Simulation summary

At the r2SCAN with HSE06 band edges level, Sb_Ge in Cu2ZnGeSe2S2 (space group Pmn2_1, #31) shows a (+/0) donor level above the valence band of 0.61 eV, a (+/0) donor level below the conduction band of 0.84 eV, a (0/-) acceptor level above the valence band of 1.08 eV and a (0/-) acceptor level below the conduction band of 0.37 eV.
At the r²SCAN level, the calcium palladium phosphide Ca2Pd3P3 (space group Immm, #71) shows a K0 of 109 GPa.
At the r²SCAN level, intermetallic Pd5AuIn2 (space group Pbam, #55) shows an unscreened plasma energy of the conduction electrons of 4.53 eV, a lowest of the three principal unscreened plasma energies of 4.20 eV, a −ε1/ε2 at 633 nm of 0.44, a total solar absorptance of an opaque surface of 37 %, a visible light transmittance of a 10 nm film of 21 % and a spectral width of the hyperbolic regime of 0.00 eV.
At the r²SCAN level, K3LiIrO4 (space group C2/c) shows a mean free path above which phonons carry half of the heat at 300 K (Boltzmann transport, r²SCAN) of 9.1 nm and a four-phonon contribution to the total scattering rate of heat-carrying phonons at 300 K (BTE, r2SCAN) of 19.9 %.
According to HSE, the (100) surface of BaCoOS (space group Cmcm, #63) (terminated by BaCoOS over BaCoOS, from the bulk band edges) has an E_vac − E_VBM of 4.90 eV.
At the r2SCAN+rVV10 level, Cu2As2Se5 (space group C2/m, #12) shows an ωp of 1.94 eV, a Fermi velocity vF (rms) of 3.10 ×10⁵ m/s, a product of resistivity and mean free path of 44.8 ×10⁻¹⁶ Ω m², a smallest intraband plasma frequency of 0.94 eV, a maximum Drude plasma frequency of 2.93 eV and a ρλ product along the best axis of 22.3 ×10⁻¹⁶ Ω m².
According to r2SCAN+rVV10, C14H10ClN3S2 (space group P21) has a dNN(C–H) of 1.08 Å, a dNN(C–N) of 1.16 Å, a C–C nearest-neighbor distance of 1.37 Å, a dNN(C–S) of 1.73 Å and a dNN(C–Cl) of 1.74 Å.
At the r²SCAN level, BiLa/amorphous Al2O3 (remark: a learned potential made the glass; this method failed a lab check: effective work function on HfO₂) shows an eWF of 3.371 eV.
According to HSE, the aluminum niobium oxide AlNbO3 (space group P-1, #2) has a calculated direct band gap of 1.30 eV.
According to r²SCAN, intermetallic SrIrPdAl5 (space group Imm2, #44) has a C11 of 127 GPa, a C12 of 54.0 GPa, a C13 of 44.5 GPa, a C22 of 163 GPa, a C23 of 59.5 GPa and a C33 of 122 GPa.
According to r2SCAN+SOC, Na2ZnMn2O6 (space group C2/m) has a magneto-crystalline anisotropy energy density K_MCA of 0.023 MJ/m³, a magnetic anisotropy energy (MAE) of 0.0087 meV per magnetic atom and a magnetic polarization J (spin only) of 0.58 T.
At the r²SCAN level, the molybdenum silicide Mo11Si5 (space group I422, #97) shows a ΔEf of -0.21 eV/atom.
At the r2SCAN with HSE06 band edges level, S on O's site in Ag2CO3 (space group P21/m) (site 2e at 0.97 0.25 0.96, in equilibrium with the phases into which the crystal would decompose) shows a formation energy in the 0 charge state with the Fermi level at the valence band maximum of 3.99 eV.
At the r2SCAN+U level, the yttrium nickel rhodium oxide Y2NiRhO6 (space group P2_1/c, #14) shows an occupation n_2p per O atom of 5.0 and an O 2p-band center vs. EF (occupied states) of -3.38 eV.
At the HSE06@PBE level, the (111) surface of Mg2Si (space group Fm-3m) (14.6 Å film) shows a calculated direct band gap of 1.760 eV. Experiment gives bulk Mg2Si (Fm-3m) a smallest direct gap of 2.17 eV.
At the HSE06+D3 level, CsAgCdTeSe (space group Pnma, #62) shows a calculated direct band gap of 1.06 eV, a calculated Eg (with SOC) of 0.94 eV, a mass density of 6.43 g/cm3 and a decomposition energy ΔEd (compound minus competing phases) of 23 meV atom⁻¹.
At the r²SCAN level, the titanium tin carbide Ti4Sn2C (space group I4/mmm, #139) (remark: metallic, and in good metals electrons carry most of the heat) shows a Pugh's ductility index (B/G) of 2.03, a vl of 5.73 km/s, a shear wave velocity of 3.12 km/s, a Debye sound velocity vD of 3.49 km/s, a θD of 401 K and a κph,min of 0.99 W/mK.
At the r²SCAN level, antiperovskite Lu3AlC shows a CIELAB lightness of 72, an a* coordinate in CIELAB color space of 1, a color parameter b* of -8 and a C* (CIELAB color) of 8.
According to r2SCAN+rVV10 with HSE06 band edges, P on S's site in Sb2S3 (space group P-1) (site 2i at 0.28 0.43 0.61, in the growth that favours it most) has a defect formation energy with EF halfway between the VBM and CBM of 1.24 eV.
According to r²SCAN, intermetallic Sc2CuAl (space group Amm2, #38) has an occupation n_3d per Sc atom of 1.8, a Sc 3d-band center vs. EF (occupied states) of -1.43 eV, an occupation n_3d per Cu atom of 9.7, a Cu 3d-band center vs. EF (occupied states) of -3.24 eV, an occupation n_3p per Al atom of 2.8 and an Al 3p-band center vs. EF (occupied states) of -2.13 eV.
According to r²SCAN, the sodium calcium beryllium fluoride NaCaBeF5 (space group C2/c, #15) has an unsigned quadrupole coupling constant (QCC) of Ca of 3.86 MHz, a highest zero-field quadrupole resonance frequency of the Ca nuclei of 0.819 MHz, an electric field gradient Vzz at Be of -0.053 ×10²¹ V/m², a (Vxx − Vyy)/Vzz at the Be site of 0.70, an unsigned quadrupole coupling constant (QCC) of Be of 0.068 MHz and a highest zero-field quadrupole resonance frequency of the Be nuclei of 0.037 MHz.
At the GGA-PBEsol level, Co2Ga2GeSb (space group R3m, #160) shows a K0 of 119 GPa.
At the r²SCAN level, NiGaSn (space group F-43m) shows a K0 of 109 GPa.
At the r2SCAN+rVV10 level, S-Ga-Si-Ge glass (20 at.% Ga, 16 at.% Si and 14 at.% Ge, balance S) (remark: a learned potential made the glass) shows a vibrational specific heat (harmonic, T = 100 K) of 0.278 J g⁻¹ K⁻¹, a vibrational specific heat (harmonic, T = 150 K) of 0.369 J g⁻¹ K⁻¹, a vibrational specific heat (harmonic, T = 200 K) of 0.427 J g⁻¹ K⁻¹, a vibrational specific heat (harmonic, T = 250 K) of 0.464 J g⁻¹ K⁻¹, a vibrational specific heat (harmonic, T = 300 K) of 0.488 J g⁻¹ K⁻¹ and a vibrational specific heat (harmonic, T = 400 K) of 0.516 J g⁻¹ K⁻¹.
According to r2SCAN+rVV10, the copper indium gallium selenide CuInGa4Se8 (space group P-42m, #111) has a K0 of 47 GPa.
According to r²SCAN, In3Al2N4As (space group Imm2) has a maximum first-shell bond length around indium of 2.205 Å.
At the r²SCAN level, intermetallic Co5Ni6Pt (space group Cmmm, #65) shows a C44 of 138 GPa, a C55 of 139 GPa and a C66 of 169 GPa.
At the HSE level, CaCd7O8 (space group P-6m2) shows a ΔEf of -1.27 eV/atom.
At the r2SCAN+SOC level, intermetallic CrMnNi4Sn2 (space group R-3m, #166) shows a magneto-crystalline anisotropy energy density K_MCA of 0.059 MJ/m³, a magnetic anisotropy energy (MAE) of 0.020 meV per magnetic atom, a μ₀H_K of 0.17 T, a magnetic hardness parameter of 0.30, an upper limit of the energy product of 97 kJ/m³ and a magnetic polarization J (spin only) of 0.90 T.
At the r²SCAN level, intermetallic Ba2PtGa (space group P2_1/m, #11) shows a ρ × λ (worst axis) of 38.6 ×10⁻¹⁶ Ω m².
According to r2SCAN+rVV10, BaCu2SiTe4 (space group P3121) has a mass density of 5.65 g/cm3, a decomposition energy ΔEd (compound minus competing phases) of 24 meV atom⁻¹ and an E_coh of 3.76 eV/atom.
At the r²SCAN level, CaPt4P2 (space group P42/mnm) shows an absorptive part of the interband relative permittivity at 0.5 eV of 77, an absorptive part of the interband relative permittivity at 0.75 eV of 56, an absorptive part of the interband relative permittivity at 1 eV of 32, an absorptive part of the interband relative permittivity at 1.25 eV of 32, an absorptive part of the interband relative permittivity at 1.5 eV of 23 and an absorptive part of the interband relative permittivity at 2 eV of 18.